Calculated properties

| crystal | space group | theory | crystal density [g/cm³] | energy relative to competing phases [meV atom⁻¹] | cohesive energy per atom [eV/atom] |
|---|---|---|---|---|---|
| Ba2ZnGe2OSe2S4 | P-421m | r2SCAN | 4.19 | 15 | 4.17 |